Simulation summary

Co3 Mn1 (space group No. 194), -1% equibiaxial strain in (0001) / PBEsol+DMFT / coefficient of the T-linear term in the electronic heat capacity: 33.948 mJ/(mol K²)
F8 Hg1 K3 Rb3 (space group No. 166) / DFT (r2SCAN) / constant-volume heat capacity at 50 K: 126 J/(mol K) / constant-volume heat capacity at 100 K: 249 J/(mol K) / constant-volume heat capacity at 200 K: 333 J/(mol K) / constant-volume heat capacity at 298 K: 354 J/(mol K) / constant-volume heat capacity at 600 K: 369 J/(mol K) / constant-volume heat capacity at 1000 K: 372 J/(mol K)
SnSe2 (space group R-3m) / r2SCAN+rVV10 / entropy of lattice vibrations at 50 K: 15.9 J/(mol K) / entropy of lattice vibrations at 100 K: 44.4 J/(mol K) / entropy of lattice vibrations at 200 K: 87.3 J/(mol K) / entropy of lattice vibrations at 298 K: 115.5 J/(mol K) / entropy of lattice vibrations at 600 K: 166.5 J/(mol K) / entropy of lattice vibrations at 1000 K: 204.6 J/(mol K); vs expt.: SnSe2 (P-3m1): standard entropy 28.45 cal/(mol K) (298 K, derived from dissociation pressure at 360-600 C, dew-point vapour pressure)
Cr1 Pt1 (space group No. 123) / PBEsol+DMFT (remark: not the ground state) / coefficient of the T-linear term in the electronic heat capacity: 21.20 mJ/(mol K²)
Al15 Er4 Gd1 (space group No. 166) / DFT (r2SCAN) / E_above_hull: 2 meV per atom / total density of states (TDOS) at E_F: 0.27 per eV per atom / γ_band: 12.8 mJ/(mol K²) / crystallographic density D_x: 5.42 g/cc / net magnetisation (Er-4f moments not included): 0.00 μB per formula unit
Ga2GeSe (space group I-42d) / a learned potential, harmonic, at constant volume, on a structure that the potential relaxed and DFT didn't / lattice specific heat C_v at 298 K (harmonic phonons, ML potential): 93.6 J/(mol K)
Ge1 Pd1 Zr1 (space group No. 11) / DFT (r2SCAN) / E_above_hull: 0.0 meV per atom / cohesive energy: 5.50 eV/atom / total density of states (TDOS) at E_F: 0.26 per eV per atom / γ_band: 1.83 mJ/(mol K²) / crystallographic density D_x: 8.73 g/cc
Fe1 Hf1 Mg1 Sc1(1 1 0) (space group No. 99), film thickness 6.5 Å / PBEsol+DMFT / coefficient of the T-linear term in the electronic heat capacity: 9.544 mJ/(mol K²)
Mg3Al2Se6 (space group R3) / r2SCAN+rVV10 / entropy of lattice vibrations at 50 K: 48 J/(mol K) / entropy of lattice vibrations at 100 K: 128 J/(mol K) / entropy of lattice vibrations at 200 K: 258 J/(mol K) / entropy of lattice vibrations at 298 K: 353 J/(mol K) / entropy of lattice vibrations at 600 K: 536 J/(mol K) / entropy of lattice vibrations at 1000 K: 673 J/(mol K)
La2 Mg1 O6 Rh1 (space group No. 2) / DFT (r2SCAN) / E_above_hull: 9 meV per atom / cohesive energy: 5.99 eV/atom / total density of states (TDOS) at E_F: 0.29 per eV per atom / γ_band: 6.9 mJ/(mol K²) / crystallographic density D_x: 6.82 g/cc
B3 Cu2 Ir3 Pt1 (space group No. 38) / DFT (r2SCAN) / E_above_hull: 50 meV per atom / cohesive energy: 6.12 eV/atom / total density of states (TDOS) at E_F: 0.23 per eV per atom / γ_band: 4.86 mJ/(mol K²) / crystallographic density D_x: 15.09 g/cc / heat of formation with spin-orbit effects included: -0.169 eV/atom
SrLa2HfO6 (space group R3) / DFT (r2SCAN) / entropy of lattice vibrations at 50 K: 23 J/(mol K) / entropy of lattice vibrations at 100 K: 73 J/(mol K) / entropy of lattice vibrations at 200 K: 170 J/(mol K) / entropy of lattice vibrations at 298 K: 248 J/(mol K) / entropy of lattice vibrations at 600 K: 406 J/(mol K) / entropy of lattice vibrations at 1000 K: 529 J/(mol K)